DFT results

- C8H2Cu2O6 in R-3: r2SCAN+rVV10 electrons per atom (filled shells, O 2p) 4.7, band centre from the valence band top (filled shells, O 2p) -4.83 eV
- In4SnSe4 in Pa-3, 119Sn Mössbauer spectrum: r2SCAN+rVV10 isomer shift against CaSnO3 or SnO2 (Sn) 1.91 mm/s, quadrupole splitting (Sn) 0.00 mm/s, field gradient Vzz (Sn) -0.021 ×10²¹ V/m², field gradient's asymmetry (Sn) 0.00
- tetragonal Mg2TiPd9 in P4/mmm: r²SCAN field gradient Vzz (Mg) 0.18 ×10²¹ V/m², field gradient's asymmetry (Mg) 0.00, quadrupole coupling size (Mg) 0.852 MHz, highest NQR line (Mg) 0.256 MHz, field gradient Vzz (Ti) -0.35 ×10²¹ V/m², field gradient's asymmetry (Ti) 0.00
- melt-quenched amorphous C52Si36H12 (ρ = 2.365 g/cm³): r2SCAN+rVV10 (remark: a learned potential made the glass; this method failed its lab check; its conductivities tend to be low) Allen-Feldman thermal conductivity (100 K) 0.428 W/(m K), Allen-Feldman thermal conductivity (150 K) 0.670 W/(m K), Allen-Feldman thermal conductivity (200 K) 0.843 W/(m K), Allen-Feldman thermal conductivity (250 K) 0.962 W/(m K), Allen-Feldman thermal conductivity (400 K) 1.15 W/(m K), Allen-Feldman thermal conductivity (500 K) 1.20 W/(m K)